Calculated properties

Compound  Symmetry  System  Functional  Remark  Result
Cr1 Na3 Pu2 Te6  C2/m, #12  -  r2SCAN+rVV10  -  Cr magnetic moment 3.33 Bohr magnetons; Pu magnetic moment 4.95 Bohr magnetons
cubic Sc2O3  Ia-3, #206  complex formed by a missing O atom and Al at the Sc position (VO–AlSc)  PBE0  -  charge-state transition level (2+/1+) referenced to the VBM 4.17 eV; charge-state transition level (1+/0) referenced to the VBM 4.78 eV; charge-state transition level (0/1−) referenced to the VBM 5.86 eV
MoCo4Pt  F-43m  +3% biaxial strain in the (001) plane  PBEsol  -  density ρ 12.15 g cm⁻³; mean distance to the closest neighbouring atom 2.432 Å; shortest Mo–neighbor distance in the first coordination shell 2.663 Å; distance from Mo to its farthest first-shell neighbor 2.861 Å; strain perpendicular to the (001) plane -2.273 %
melt-quenched amorphous TiO2-doped SiO2 (23 mol% TiO2)  -  -  r2SCAN+rVV10  a learned potential made the glass  mean Z*_O -1.76 e; mean Z*_Si 3.44 e; mean Z*_Ti 3.77 e